{"formula": "SrTiO3", "sg": "P4mm", "xc": "rigid-ion Morse (force field)", "remark": "doubtful", "cell volume V (Z = 1) [Å³]": 60.36}
{"formula": "CdZnIn4O8", "sg": "F-43m", "xc": "r²SCAN", "conventional cell volume [Å³]": 751.5, "number of formula units Z": 4}
{"formula": "tetragonal Hf2FeIr2CoGa2", "sg": "P-4m2, #115", "xc": "LDA", "cell volume [Å³]": 112.5, "number of formula units Z": 1}
{"formula": "rhombohedral manganese hexafluorotitanate (MnTiF6)", "sg": "R-3, #148", "xc": "HSE06", "cell volume (hexagonal axes) [Å³]": 377.2, "number of formula units Z": 3, "volume per atom [Å³]": 15.72}
{"formula": "trirutile-type lithium hexafluorotitanate", "xc": "PET-OMat-S+D3(BJ) (machine-learned potential)", "volume of the unit cell [Å³]": 192.8, "number of atoms in the cell": 18}
{"formula": "ZrHfN2", "sg": "Pmmn", "xc": "PET-OMat-S (machine-learned potential)", "cell volume V [Å³]": 95.51, "number of atoms in the cell": 8}
{"formula": "cubic cadmium antimonide Cd3Sb2", "sg": "Pn-3m, #224", "xc": "LDA", "unit cell volume (10 atoms) [Å³]": 296.1}
{"formula": "tetragonal Y-Sc-Cu compound YSc3Cu4", "sg": "P4/mmm, #123", "xc": "PBEsol", "volume of the unit cell [Å³]": 139.4, "number of atoms in the cell": 8}
{"formula": "tetragonal W-Fe compound W3Fe5", "sg": "P4/mmm, #123", "xc": "EAM (force field)", "unit cell volume (8 atoms) [Å³]": 103.8}
{"formula": "triclinic Ge2S3Br2", "sg": "P-1, #2", "xc": "r²SCAN+rVV10", "volume of the conventional unit cell [Å³]": 771.4, "number of formula units Z": 4}
{"formula": "monoclinic tantalum tungsten boride TaWB", "sg": "Cm, #8", "xc": "r²SCAN", "cell volume (Z = 4) [Å³]": 154.4}
{"formula": "orthorhombic bismuth aluminum oxide BiAlO3", "sg": "Pnma, #62", "xc": "HSE06", "unit cell volume [Å³]": 215.2, "number of atoms in the cell": 20, "volume per atom [Å³]": 10.76}
{"formula": "orthorhombic rubidium palladium selenide Rb2PdSe2", "sg": "Immm, #71", "xc": "r²SCAN+rVV10", "unit cell volume [Å³]": 288.3, "number of atoms in the cell": 10}
{"formula": "triclinic NbOIBr", "sg": "P1, #1", "xc": "LDA", "remark": "doubtful", "unit-cell volume (8 atoms) [Å³]": 193.9}
{"formula": "orthorhombic SrSc2S3O", "sg": "Cmc21, #36", "xc": "HSE06", "cell volume [Å³]": 548.1, "number of atoms in the cell": 28}
{"formula": "orthorhombic Mg-Cd-Hf-Bi compound Mg3CdHf4Bi4", "sg": "Amm2, #38", "xc": "PET-OMat-S (machine-learned potential)", "volume of the unit cell [Å³]": 600.7, "number of formula units Z": 2}
{"formula": "chalcopyrite cadmium germanium arsenide", "xc": "LAK", "cell volume (16 atoms) [Å³]": 428.3, "volume per atom [Å³]": 26.77}
{"formula": "hexagonal Fe-Al-Sn compound Fe3AlSn2", "sg": "P6/mmm, #191", "xc": "WC", "cell volume V [Å³]": 98.33, "number of formula units Z": 1}
{"formula": "CuGeSiP3", "sg": "Cc", "xc": "r²SCAN", "unit cell volume [Å³]": 443.0, "number of atoms in the cell": 24}
{"formula": "monoclinic VWRu2Ni4Si10", "sg": "C2, #5", "xc": "r²SCAN", "unit cell volume [Å³]": 503.1, "number of atoms in the cell": 36}
{"formula": "trigonal Hf2VS3Te3", "sg": "P3m1, #156", "xc": "r²SCAN+rVV10", "volume of the unit cell [Å³]": 224.9, "number of atoms in the cell": 9}
{"formula": "orthorhombic Hf3Co6B3Si2Ge", "sg": "Fmm2, #42", "xc": "PET-OMat-S (machine-learned potential)", "cell volume (Z = 4) [Å³]": 712.5}
{"formula": "Sr2ZrTiO6", "sg": "I4/m", "xc": "SevenNet-0 (machine-learned potential)", "unit cell volume [Å³]": 266.0, "number of atoms in the cell": 20}
{"formula": "Pt2CuAl", "sg": "Pmmm", "xc": "r²SCAN", "volume of the conventional unit cell (Z = 1) [Å³]": 55.00}
{"formula": "Cu3Ni", "sg": "I4/mmm", "xc": "PET-OMat-S (machine-learned potential)", "volume of the unit cell (8 atoms) [Å³]": 91.80}
{"formula": "rhombohedral scandium yttrium aluminum nitride Sc2YAl2N5", "sg": "R3m, #160", "xc": "PBEsol", "unit cell volume (hexagonal axes) [Å³]": 319.0, "number of atoms in the cell": 30}
{"formula": "Cu2InBS4", "sg": "I-4", "xc": "r²SCAN-L", "cell volume (16 atoms) [Å³]": 281.0}
{"formula": "tetragonal magnesium cadmium oxide MgCd4O5", "sg": "I-4, #82", "xc": "MACE-MPA-0 (machine-learned potential)", "unit cell volume [Å³]": 318.2, "number of atoms in the cell": 20}
{"formula": "ZrTiO4", "sg": "Cm", "xc": "HSE06", "cell volume (24 atoms) [Å³]": 318.5}
{"formula": "B2 BeNi", "xc": "MACE-MPA-0 (machine-learned potential)", "unit cell volume [Å³]": 17.95, "number of formula units Z": 1, "volume per atom [Å³]": 8.977}
{"formula": "rhombohedral Ge2Bi2Se5", "sg": "R3m, #160", "xc": "r²SCAN+rVV10", "volume of the conventional unit cell (hexagonal axes, 27 atoms) [Å³]": 718.7}
{"formula": "orthorhombic Cu-Al-Ga compound Cu6AlGa", "sg": "Pmm2, #25", "xc": "PET-OMAD-S (machine-learned potential)", "cell volume V [Å³]": 95.86, "number of formula units Z": 1, "volume per atom [Å³]": 11.98}